Computed values

r²SCAN gives LaCuGa5 in P4/mmm, no. 123 a number of 4s electrons per gallium atom in filled states of 1.2, a band center ε_4s − E_F of occupied Ga states of -6.03 eV, a number of 4p electrons per gallium atom in filled states of 1.9 and a band center ε_4p − E_F of occupied Ga states of -3.39 eV. GW (G0W0 from r²SCAN) predicts that AlAs (aluminum arsenide) has a computed band gap E_g of 2.52 eV. When it is measured, the band gap is 2.16 eV (approximate). r²SCAN+U predicts that BaNdFe2O5 in Pmma, no. 51 has a number of 2p electrons per oxygen atom in filled states of 5.1 and an oxygen 2p band centre (filled states only, valence band top at zero) of -3.46 eV. HSE06 gives Zr3TiNi4In2Sb2 in C2 an average nearest-neighbor distance around Ti (CN = 4) of 2.569 Å and an average nearest-neighbor distance around Zr (CN = 4) of 2.636 Å. r²SCAN predicts that NaInO2 (sodium indate) in R-3m, no. 166 has an energy above the hull (EAH) of 0.0 meV/atom, an atomisation energy per atom of 4.17 eV/atom and a mass density of 5.70 g/cc. r²SCAN gives the (010) surface plane of CeAu4Si2 in Cmmm, no. 65 (2 Au termination above Si) an outward displacement of the outermost Au atoms relative to the slab centre of -0.11 Å. r²SCAN+rVV10 gives bilayer CoBr2 (remark: this method failed a lab check: normal stiffness) a k_n of 44.3 GPa/nm. r²SCAN predicts that Mn4Fe3Ga2 in P-1, no. 2 has an elastic constant C45 of -5.5 GPa, an elastic constant C46 of 18.9 GPa and an elastic constant C56 of 28.4 GPa.